First-principles data

Zn₃Cd (Pm3̄m) | MS-B86bl | volume of the unit cell 66.51 Å³ | number of formula units Z 1
Pr3Sm2Ge3 (P63/mcm) | PBEsol | volume of the unit cell 434.1 Å³ | number of atoms in the cell 16
Zn₃AlPAs₂ (P6̄m2) | PET-OMAD-S (machine-learned potential) | volume of the unit cell (7 atoms) 135.3 Å³
TaNb₃P₂N₂ (Cm) | r2SCAN | volume of the unit cell 215.3 Å³ | number of formula units Z 2
Ta₂Pt₂AlIn (P4̄m2) | HISS | volume of the unit cell 113.5 Å³ | number of formula units Z 1
GaAlP2 (Pmc21) | CHGNet 0.3.0 (machine-learned potential) | volume of the unit cell 167.2 Å³ | number of atoms in the cell 8 | volume per atom 20.89 Å³
Ti₂Pd (Fmmm) | TM | volume of the unit cell 189.9 Å³ | number of atoms in the cell 12
BiCu₂F₈ (I222) | r2SCAN+U | volume of the unit cell 288.2 Å³ | number of atoms in the cell 22 | volume per atom 13.10 Å³